Simulation summary

At the Meep, on r²SCAN level, orthorhombic HoGa [No. 63] shows a polarization contrast ratio of the wire grid at a wavelength of 365 nm of 21.4 dB and an optical transmittance of the wire grid at a wavelength of 365 nm of 66 %.

According to Meep, on PBEsol, Dy5AuTl4 [P4/mmm] (gap: HSE06, wavelength: 365, period: 100, width: 30, height: 150) has a polarization contrast ratio of the wire grid at a wavelength of 365 nm of 23.2 dB and an optical transmittance of the wire grid at a wavelength of 365 nm of 66 %.